DFT results

## ZnCoTa (Cmcm, no. 63)
DFT (r2SCAN) results
elastic constant (C44): 69.8 GPa
elastic constant (C55): 137 GPa
elastic constant (C66): 106 GPa

## Pt₇RhB₃ (Cm, no. 8)
DFT (r2SCAN) results
field gradient Vzz (Rh): 4.79 ×10²¹ V/m²
field gradient's asymmetry (Rh): 0.36